MACE-MPA-0 (machine-learned potential) run on rutile CrO2 (P42/mnm) (remark: not the ground state) finished: volume of the unit cell (6 atoms) = 60.42 Å³, volume per atom = 10.07 Å³
r2SCANh run on Cr₂F₉ (P1) finished: volume of the unit cell (Z = 1) = 138.1 Å³
DFT (PBEsol) run on TaMo₄VC₃ (P3m1) finished: volume of the unit cell (Z = 1) = 109.9 Å³, volume per atom = 12.21 Å³
r2SCAN+rVV10 run on trigonal Te (P3221) finished: volume of the unit cell = 102.9 Å³, number of atoms in the cell = 3, volume per atom = 34.31 Å³
EAM (force field) run on 4H-metallic silver (P6₃/mmc) finished: volume of the unit cell (4 atoms) = 68.41 Å³
hybrid DFT (HSE06) run on ScTaCo₄Ga₂ (P-6m2) (remark: doubtful) finished: volume of the unit cell = 117.9 Å³, number of atoms in the cell = 8
r2SCAN+rVV10 run on Bi3TeSe6 (P21/m) finished: volume of the unit cell (20 atoms) = 606.6 Å³
PET-OMat-S (machine-learned potential) run on Ca₂Pd₃ (Immm) finished: volume of the unit cell (10 atoms) = 215.7 Å³